First-principles data

When Mg3Ag4In (R-3m, #166) is calculated with r²SCAN, the R(450 nm) is 77 %, the R(550 nm) is 67 %, the R(633 nm) is 62 % and the R(650 nm) is 62 %.
When the Zn_{Mg}^0 defect (4-fold site) in Mg2Zn4S5Te (P3, #143) (36-atom host supercell) is calculated with N12, the calculated largest energy gap near the Fermi level is 2.411 eV and the calculated electronic gap between occupied and empty levels is 2.411 eV.
We ran PBEsol on ordered In0.75Ga0.25P0.5As0.5 (Amm2, #38) and found that its lowest q = 0 optical phonon frequency ν_opt (minus sign if imaginary) is 43.88 cm-1.
We ran r2SCAN+SOC on SnIrS (P21/c) (remark: The undoped crystal's own electrons and holes change the coefficient by 10 μV/K or more up to 10¹⁹ per cm³ at 600 K and up to 10¹⁹ at 900 K, and the second set's often at heavier doping and lower temperature too. Those values hang on the gap, and on giving electrons and holes the same relaxation time. r2SCAN usually makes a gap too narrow. HSE06 gives these bands a gap of 0.70 eV) and found that its undoped electrical conductivity over relaxation time along the third principal axis at room temperature is 0.0020 ×10¹⁸ per Ω m s, its undoped electrical conductivity over relaxation time along the third principal axis at 600 K is 0.12 ×10¹⁸ per Ω m s and its undoped electrical conductivity over relaxation time along the third principal axis at 900 K is 0.60 ×10¹⁸ per Ω m s.
When C12H9AgN4O3 (P-1, #2) is calculated with r2SCAN+rVV10, the number of 4d electrons per silver atom in filled states is 9.8, the normalized first moment of the occupied Ag 4d projected density of states about the VBM is -2.00 eV, the number of 2p electrons per carbon atom in filled states is 2.7, the normalized first moment of the occupied C 2p projected density of states about the VBM is -5.54 eV, the number of 2p electrons per oxygen atom in filled states is 4.5 and the normalized first moment of the occupied O 2p projected density of states about the VBM is -3.92 eV.
We ran r²SCAN on Ca6Ni2Bi (Immm) and found that its plasma energy is 1.93 eV, its r.m.s. Fermi speed is 2.80 ×10⁵ m/s, its ρλ is 40.7 ×10⁻¹⁶ Ω m², its ω_p,min is 1.49 eV, its ω_p,max is 2.54 eV and its resistivity–mean free path product along the best axis is 28.2 ×10⁻¹⁶ Ω m².
We ran MACE-MPA-0 (machine-learned potential) on MgNbAl4 (F-43m) and found that its volume per atom is 16.3 Å³ per atom.
When Zr2PtIrSi2 (Pmn21, #31) is calculated with PBEsol, the Θ_D (elastic) is 430.3 K.
When RbGaBiH (P3m1, #156) is calculated with r2SCAN+rVV10, the m_e* is 0.02 m0.
We ran r2SCAN+rVV10 on LaMg8Sb6 (R-3) and found that its imaginary part of the interband dielectric function at 0.5 eV is 2.8, its imaginary part of the interband dielectric function at 0.75 eV is 5.1, its imaginary part of the interband dielectric function at 1 eV is 2.4, its imaginary part of the interband dielectric function at 1.25 eV is 2.2, its imaginary part of the interband dielectric function at 1.5 eV is 1.1 and its imaginary part of the interband dielectric function at 2 eV is 2.9.
When PbSnS2 (R3m) is calculated with HSE06, the lowest q = 0 optical phonon frequency ν_opt (minus sign if imaginary) is 41.46 cm-1.
We ran r²SCAN on YScZn2 (Fm-3m) and found that its real part of the relative permittivity at 633 nm is -1.6 and its imaginary part of the relative permittivity at 633 nm is 17.
When ScTaCo4 (F-43m, #216) is calculated with r²SCAN, the imaginary part of the interband dielectric function at 3 eV is 21 and the imaginary part of the interband dielectric function at 5 eV is 8.5.
When RaPb(BO3)2 (R-3, #148) is calculated with r²SCAN, the mean net atomic charge of Ra from Bader analysis is 1.73 e, the mean net atomic charge of Pb from Bader analysis is 2.27 e, the mean net atomic charge of B from Bader analysis is 2.41 e and the mean net atomic charge of O from Bader analysis is -1.47 e.
When Mg2Pd4AuSb (R-3m, #166) is calculated with r²SCAN, the L* is 73, the CIE a* is 5, the CIELAB yellow-blue coordinate b* is 1 and the chroma (C*_ab) is 5.
We ran PET-OMat-S+D3(BJ) (machine-learned potential) on Ga2Al5As7 (R3m) and found that its lowest q = 0 optical phonon frequency ν_opt (minus sign if imaginary) is 36.30 cm-1, its average lattice thermal conductivity at room temperature is 35.02 W m⁻¹ K⁻¹, its lattice contribution to the thermal conductivity normal to the c axis at room temperature is 38.70 W m⁻¹ K⁻¹, its c-axis component of the lattice thermal conductivity tensor at room temperature is 27.64 W m⁻¹ K⁻¹ and its isotopically pure lattice thermal conductivity κ_pure at room temperature, averaged over x, y and z is 35.26 W m⁻¹ K⁻¹.